Calculated properties

| crystal | symmetry | method | remark | result |
|---|---|---|---|---|
| 2H-SiGe | - | DFT-LDA | - | unit cell volume 82.27 Å³; number of atoms in the cell 4; volume per atom 20.57 Å³ |
| GaZn₂AgTe₄ | I4̄2m, #121 | r²SCAN+rVV10 | - | unit cell volume (Z = 2) 466.7 Å³ |
| MgLi2In | Fm-3m | PET-OMAD-S (machine-learned potential) | - | unit cell volume 292.7 Å³; number of atoms in the cell 16; volume per atom 18.29 Å³ |
| TaV₈ | I4/mmm, #139 | r²SCAN | - | unit cell volume 249.9 Å³; number of formula units Z 2 |
| TlCu2Se2 | I4/mmm | r²SCAN | - | unit cell volume 212.8 Å³; number of atoms in the cell 10 |
| Th₂SrBaO₆ | R32, #155 | r²SCAN | - | unit cell volume (hexagonal axes) 536.4 Å³; number of atoms in the cell 30 |
| PtWTi₂ | Fm3̄m, #225 | r²SCAN | - | unit cell volume (16 atoms) 246.8 Å³ |
| LaK₆Sb₃ | C2/m, #12 | r²SCAN+rVV10 | - | unit cell volume 1635 Å³; number of atoms in the cell 40 |
| BiSr₂Cs₅Sb₂ | I4mm, #107 | PET-OMat-S+D3(BJ) (machine-learned potential) | - | unit cell volume 971.4 Å³; number of atoms in the cell 20 |
| CoLaC₂ | Amm2, #38 | r²SCAN | - | unit cell volume 108.8 Å³; number of atoms in the cell 8 |
| SnZn₂GeAsSb₃ | P1, #1 | PET-OMat-S (machine-learned potential) | - | unit cell volume 236.3 Å³; number of formula units Z 1; volume per atom 29.54 Å³ |
| Hg₆S₃Se₂Te | P3m1, #156 | MACE-MPA-0 (machine-learned potential) | - | unit cell volume 360.7 Å³; number of atoms in the cell 12; volume per atom 30.06 Å³ |
| Ga₂ZnPbCaGeO₈ | Pc, #7 | r²SCAN | - | unit cell volume (Z = 2) 384.2 Å³ |
| CaTe₂O₅ | Pbcn, #60 | r²SCAN+rVV10 | - | unit cell volume 546.6 Å³; number of atoms in the cell 32 |
| mixed-valence perovskite AuCsI₃ | - | r²SCAN+rVV10 | - | unit cell volume (Z = 4) 809.6 Å³ |
| Zn₁₅CdCu₂₀Mg₃Ca | R3m, #160 | r²SCAN | - | unit cell volume (hexagonal axes, 120 atoms) 1597 Å³ |
| ZrLu₂O₅ | C2/c, #15 | r²SCAN | - | unit cell volume (Z = 4) 438.1 Å³; volume per atom 13.69 Å³ |
| antiperovskite Mg₃NBi | - | GGA-PBEsol | - | unit cell volume (5 atoms) 84.62 Å³ |
| GaRh₅Nb₅Ge₄ | I4̄, #82 | r²SCAN | - | unit cell volume 525.3 Å³; number of formula units Z 2; volume per atom 17.51 Å³ |
| C₆H₆N₄O₂ | P1̄, #2 | rVV10 | doubtful: the cell isn't fully relaxed | unit cell volume (Z = 2) 327.0 Å³ |
| Bi2InSbS2Te4 | Pm | SevenNet-0+D3(BJ) (machine-learned potential) | - | unit cell volume 293.9 Å³; number of atoms in the cell 10 |
| Al₂Sc₃N₅ | I4/mmm, #139 | CHGNet 0.3.0 (machine-learned potential) | - | unit cell volume (20 atoms) 208.7 Å³ |
| Ag₃MnCa₂Ge₄ | C222, #21 | HSE | - | unit cell volume 410.1 Å³; number of formula units Z 2 |
| EuLiPSe₄ | Ama2, #40 | r²SCAN+D3 | - | unit cell volume (Z = 4) 701.1 Å³ |
| Cu₂PbSrAs₂ | P3̄m1, #164 | HSE | - | unit cell volume 132.4 Å³; number of formula units Z 1 |
| Zn₂Ru₄TiGe | P4/mmm, #123 | AM05 | - | unit cell volume 106.9 Å³; number of formula units Z 1; volume per atom 13.36 Å³ |
| HfWN₂ | P6̄m2, #187 | GGA-PBEsol | - | unit cell volume (Z = 1) 43.14 Å³ |
| Al₂Sr₂O₅ | C2/c, #15 | r²SCAN | - | unit cell volume (Z = 4) 488.5 Å³ |
| CdMgSe₂ | Cm, #8 | HSE | - | unit cell volume 442.2 Å³; number of formula units Z 4 |
| Ga4NAs3 | Amm2 | HSE | - | unit cell volume 315.3 Å³; number of formula units Z 2 |
| Y₂C electride | R3̄m, #166 | r²SCAN | - | unit cell volume (hexagonal axes) 208.6 Å³; number of atoms in the cell 9 |
| ZnCdSi₂O₆ | R3, #146 | RPBE+D3 | - | unit cell volume (hexagonal axes) 312.2 Å³; number of atoms in the cell 30; volume per atom 10.41 Å³ |